{"formula": "Ni4Cu5Al3", "sg": "P3m1, No. 156", "xc": "HSE06", "unit cell volume [Å³]": 140.9, "number of formula units Z": 1}
{"formula": "LaNiSnH2", "sg": "P63/mmc, No. 194", "xc": "r2SCAN", "unit cell volume [Å³]": 148.0, "number of formula units Z": 2, "volume per atom [Å³]": 14.80}
{"formula": "NbMo", "sg": "Cmmm", "xc": "PBEsol", "unit cell volume (Z = 2) [Å³]": 65.10, "volume per atom [Å³]": 16.28}
{"formula": "TaNb2Te6", "sg": "C2/m, No. 12", "xc": "r²SCAN+rVV10", "unit cell volume [Å³]": 479.2, "number of atoms in the cell": 18}
{"formula": "Sr7Pd4O15", "sg": "Pc, No. 7", "xc": "r2SCAN", "unit cell volume [Å³]": 732.7, "number of formula units Z": 2}
{"formula": "Hf2NSe2", "sg": "P-3m1, No. 164", "xc": "r²SCAN+rVV10", "unit cell volume (5 atoms) [Å³]": 93.40}
{"formula": "Zn2InN2F", "sg": "I-4m2, No. 119", "xc": "r²SCAN+rVV10", "unit cell volume (Z = 2) [Å³]": 162.0}
{"formula": "Zr3Co4Zn", "sg": "R-3m, No. 166", "xc": "r2SCAN", "unit cell volume (hexagonal axes, 24 atoms) [Å³]": 362.7}